Ni₉S₈ [Fm-3m, no. 225] / r²SCAN / energy above hull 26 meV/atom / cohesive energy 4.30 eV/atom / states at Fermi level 0.74 per eV per atom / unenhanced Sommerfeld coefficient 29.6 mJ/(mol K²) / density 5.20 g/cm³; vs observed: Ni9S8 (godlevskite, C222): density = 5.273 g/cm³ (calculated from X-ray cell)
Ag₂Al₈Cu₃ [Cmmm, no. 65] / r²SCAN / energy above hull 68 meV/atom / cohesive energy 3.64 eV/atom / states at Fermi level 0.22 per eV per atom / unenhanced Sommerfeld coefficient 6.6 mJ/(mol K²) / density 4.94 g/cm³